Simulation summary

Within r2SCAN shifted to the HSE06 gap, RuAsSe in P21 is found to have a calculated onset energy in excess of the band gap E_g of 0.22 eV, a photon energy at which the direct absorption coefficient reaches 10 μm⁻¹ of 1.98 eV, a direct-transition absorption coefficient α(589 nm) of 18 per μm and an ideal solar cell efficiency η (thickness L = 0.5 μm, direct absorption) of 21.1 %. SnCuAsS4 in Imma was studied in r2SCAN shifted to the HSE06 gap, where its calculated onset energy in excess of the band gap E_g equals 0.85 eV, its photon energy at which the direct absorption coefficient reaches 10 μm⁻¹ equals 2.14 eV, its direct-transition absorption coefficient α(589 nm) equals 9.5 per μm and its ideal solar cell efficiency η (thickness L = 0.5 μm, direct absorption) equals 9.8 %. Ag6TaVSe8 in P-4m2 was studied in r2SCAN+rVV10 shifted to the HSE06 gap, where its calculated onset energy in excess of the band gap E_g equals 0.28 eV, its photon energy at which the direct absorption coefficient reaches 10 μm⁻¹ equals 2.39 eV, its direct-transition absorption coefficient α(589 nm) equals 2.8 per μm and its ideal solar cell efficiency η (thickness L = 0.5 μm, direct absorption) equals 19.8 %. Within r2SCAN+U shifted to the HSE06 gap, Mn3Sr4O10 in I4/mmm is found to have a calculated onset energy in excess of the band gap E_g of 0.43 eV, a photon energy at which the direct absorption coefficient reaches 10 μm⁻¹ of 2.67 eV, a direct-transition absorption coefficient α(589 nm) of 0.00 per μm and an ideal solar cell efficiency η (thickness L = 0.5 μm, direct absorption) of 11.6 %.